DFT results

Crystal; Symmetry; Theory; Heat capacity at 50 K and constant volume [J/(mol K)]; Heat capacity at 100 K and constant volume [J/(mol K)]; Heat capacity at 200 K and constant volume [J/(mol K)]; Heat capacity at 298 K and constant volume [J/(mol K)]; Heat capacity at 600 K and constant volume [J/(mol K)]; Heat capacity at 1000 K and constant volume [J/(mol K)]
BaMg3Sn2; C2/m; DFT (r2SCAN); 60.0; 106.8; 135.6; 142.8; 148.2; 148.8
MnSeO4; Cmcm; r²SCAN+U; 21.0; 52.8; 90.6; 111.0; 136.2; 144.0
C3H9BF3P; #11; r²SCAN+rVV10; 44; 87; 143; 184; 270; 330
double perovskite Sr2SmNbO6; -; DFT (r2SCAN); 44; 104; 174; 206; 236; 245
Na2Mg2RuH8; #55; DFT (r2SCAN); 30; 78; 135; 176; 247; 287
cesium hexachlorogermanate (Cs2GeCl6); #225; r²SCAN+rVV10; 87.3; 151.2; 198.9; 211.5; 221.4; 223.2
PdGeF6; R-3; DFT (r2SCAN); 30.4; 74.4; 133.6; 161.6; 188.0; 195.2
AgZnRhF6; P-31c; DFT (r2SCAN); 48.6; 100.8; 163.8; 190.8; 215.1; 220.5
Rb2PtH6; #225; DFT (r2SCAN); 54.0; 72.0; 94.5; 116.1; 162.9; 192.6
Sr7Sn(BO3)6; #148; DFT (r2SCAN); 112; 272; 448; 544; 691; 752
pyrite-type palladium diselenide (PdSe2); -; DFT (r2SCAN); 29.7; 55.5; 69.0; 72.0; 74.1; 74.7
KFeBr3; #62; r²SCAN+U+rVV10; 59.5; 99.0; 117.0; 121.0; 124.0; 124.5
SrZn2P2; #164; DFT (r2SCAN); 33.5; 74.0; 106.0; 115.5; 122.5; 124.0
Ba3CuPtO6; #15; DFT (r2SCAN); 56; 120; 195; 230; 262; 270
Ba6SbP3; P21/m; r²SCAN+rVV10; 131; 199; 234; 242; 248; 249
dysprosium vanadate (DyVO4); #141; DFT (r2SCAN); 18.6; 51.0; 90.6; 111.0; 135.6; 144.0
CsYCdTe3; Cmcm; r²SCAN+rVV10; 86.4; 126.6; 142.8; 146.4; 148.8; 149.4
CoIn2GeO6; #146; r²SCAN+U; 25; 74; 150; 191; 232; 243
yttrium disilicide (YSi2); #12; DFT (r2SCAN); 11.7; 34.5; 57.9; 66.0; 72.3; 73.8
lithium tungstate (Li2WO4); #148; DFT (r2SCAN); 23.1; 51.1; 98.7; 125.3; 157.5; 168.0
SrAlSiN3; #4; DFT (r2SCAN); 11.4; 33.0; 72.0; 97.8; 131.4; 142.2
TmCuB5O10; #72; DFT (r2SCAN); 31; 90; 177; 240; 343; 389
Sr2CuFeO3S; #129; DFT (r2SCAN); 41.6; 96.8; 151.2; 173.6; 192.0; 196.8
CrNb3(PO4)6; #146; r²SCAN+U; 78; 207; 415; 541; 724; 796